Calculated properties

Al2InAsSb2 (space group P3m1)
functional: PET-MAD-S 1.6 (machine-learned potential)
unit-cell volume: 173.8 Å³
number of atoms in the cell: 6
volume per atom: 28.96 Å³

Zn5CdMgO7 (space group R3m)
functional: DFT (LDA)
volume of the unit cell (hexagonal axes, Z = 3): 499.9 Å³
volume per atom: 11.90 Å³